Calculations on γ-CuBr in F-43m with HSEsol yield a computed minimum vertical gap between the valence and conduction bands of 2.08 eV, a ρ of 5.34 g cm⁻³ and a formation energy with respect to competing phases of -108 meV atom⁻¹. When it is measured, the band gap is 3.05 eV (zinc blende, 298 K) and the density is 5.05 g/cm³.

Calculations on AlBP$_2$ in No. 115 ((110) biaxial strain, ε = -0.75%) with PBEsol yield a cell length a of 3.467 Å, a lattice parameter c of 5.175 Å, a ρ of 2.663 g cm⁻³, an average nearest-neighbor distance of 2.104 Å, a shortest bond length from Al to its first coordination sphere of 2.304 Å and a maximum first-shell bond length around aluminum of 2.304 Å.

Calculations on zinc-blende cadmium monosulfide in No. 216 ((111) biaxial strain, ε = -1%) with LDA yield an E$_{strained}$ − E$_{unstrained}$ of 1.585 meV atom⁻¹ and an average in-plane stress (σ$_{xx}$ + σ$_{yy}$)/2 (tensile > 0) of -1.043 GPa.

Calculations on Zr6Sb2As in P-62m with r2SCAN yield a ρ of 7.34 g cm⁻³, a formation energy with respect to competing phases of 4 meV atom⁻¹, an atomisation energy per atom of 5.52 eV/atom and a density of states at the Fermi level of 0.99 per eV per atom.